formula & space group & method & result \\
\hline
Li3GdP2 & P-3m1 & r²SCAN shifted to the HSE06 gap & computed onset above band gap 0.87 eV; onset of direct absorption at 10 per μm 1.86 eV; direct absorption at 589 nm 19 per μm; efficiency of an ideal solar cell 0.5 μm thick by direct absorption 10.1 % \\
KAg2PtF8 & P-1 & r²SCAN shifted to the HSE06 gap & computed onset above band gap 0.03 eV; onset of direct absorption at 10 per μm 1.36 eV; efficiency of an ideal solar cell 0.5 μm thick by direct absorption 28.7 % \\
triclinic C$_{12}$H$_{12}$Cl$_3$NO$_2$ & #2 & r²SCAN+rVV10 shifted to the HSE06 gap & computed onset above band gap 0.05 eV; onset of direct absorption at 10 per μm 1.84 eV; efficiency of an ideal solar cell 0.5 μm thick by direct absorption 16.1 % \\
monoclinic Ba$_3$CeTh$_2$P$_6$ & #12 & r²SCAN+rVV10 shifted to the HSE06 gap & computed onset above band gap 0.19 eV; onset of direct absorption at 10 per μm 1.19 eV; direct absorption at 589 nm 27 per μm; efficiency of an ideal solar cell 0.5 μm thick by direct absorption 24.0 % \\
hexagonal MoSe$_2$ & #187 & r²SCAN+rVV10 shifted to the HSE06 gap & computed onset above band gap 0.36 eV; onset of direct absorption at 10 per μm 1.96 eV; direct absorption at 589 nm 14 per μm; efficiency of an ideal solar cell 0.5 μm thick by direct absorption 19.9 % \\
triclinic C$_{26}$H$_{30}$N$_8$NiS$_4$ & #2 & r²SCAN+rVV10 shifted to the HSE06 gap & computed onset above band gap 0.20 eV; onset of direct absorption at 10 per μm 2.64 eV; direct absorption at 589 nm 0.00 per μm; efficiency of an ideal solar cell 0.5 μm thick by direct absorption 6.4 % \\
orthorhombic Cs$_2$PaSe$_3$ & #63 & r²SCAN+rVV10 shifted to the HSE06 gap & computed onset above band gap 0.00 eV; onset of direct absorption at 10 per μm 4.04 eV; direct absorption at 589 nm 1.1 per μm; efficiency of an ideal solar cell 0.5 μm thick by direct absorption 15.0 % \\
monoclinic KAgZrSeS$_2$ & #11 & r²SCAN shifted to the HSE06 gap & computed onset above band gap 0.94 eV; onset of direct absorption at 10 per μm 2.62 eV; direct absorption at 589 nm 1.6 per μm; efficiency of an ideal solar cell 0.5 μm thick by direct absorption 15.5 % \\